First-principles data

compound, symmetry, functional, remark, net moment per formula unit [μB]
Ni5Rh4, I4/mmm, r2SCAN meta-GGA, -, 8.23
Sr3LaAgMn2O9, P321, r²SCAN+U, the magnetic order is undecided, 0.00
WMo2Tc, Fm-3m, r2SCAN meta-GGA, -, 0.00
ScTa4Fe5, P4/mmm, HSE06 hybrid DFT, other calculations of this phase find no net moment, 3.08